Computed values

We ran r2SCAN+rVV10, with independent particles on La5InTe4 (I4/m) and found that its Im(ñ) of the film at 365 nm is 1.09 and its refractive index n of the film at 365 nm is 2.68.
When C1 Hf3 Sc2 Si3 (#193) is calculated with r2SCAN, with independent particles, the Im(ñ) of the film at 365 nm is 2.60 and the refractive index n of the film at 365 nm is 2.45.
When B2 FeCo (Pm-3m) is calculated with r2SCAN, with independent particles, the Im(ñ) of the film at 365 nm is 3.59 and the refractive index n of the film at 365 nm is 3.10.
When Ni1 Si3 Tb2 (#191) is calculated with r2SCAN, with independent particles, the Im(ñ) of the film at 365 nm is 2.32 and the refractive index n of the film at 365 nm is 2.84.
We ran r2SCAN+U with the gap of HSE06, with independent particles on O11 Sr4 V4 (#6) and found that its Im(ñ) of the film at 365 nm is 0.44 and its refractive index n of the film at 365 nm is 1.72.
When Ho3Zr2Sn3 (P63/mcm) is calculated with r2SCAN, with independent particles, the Im(ñ) of the film at 365 nm is 2.28 and the refractive index n of the film at 365 nm is 2.41.
We ran r2SCAN, with independent particles on Ca3 Ga4 Ni4 (#217) and found that its Im(ñ) of the film at 365 nm is 2.14 and its refractive index n of the film at 365 nm is 1.93.